DFT results

SrIrN (space group P4/mmm, #123) by r2SCAN+rVV10 → cell volume V 56.10 Å³, number of atoms in the cell 3